First-principles data

- As$_2$BaCu$_2$O$_2$Sr$_3$ in Pm: GGA-PBEsol E$_f$ -1.5 eV atom⁻¹